First-principles data

According to r²SCAN, rock-salt YSe (space group Fm-3m, cubic) has a pressure dependence ∂νi/∂P of the highest-frequency vibration of 4.7 cm-1/GPa, a Grueneisen coefficient of the highest-lying vibrational mode of 1.93, a min. Grüneisen γ (modes ≥ 50 cm-1) of 1.93 and a B0 of 84 GPa. Experiment gives it a bulk modulus of 82 GPa.
According to r²SCAN, ZrIr3B4 (space group P6_3/m, hexagonal) has a pressure dependence ∂νi/∂P of the highest-frequency vibration of 4.0 cm-1/GPa, a Grueneisen coefficient of the highest-lying vibrational mode of 1.32, a min. Grüneisen γ (modes ≥ 50 cm-1) of 1.08 and a B0 of 276 GPa.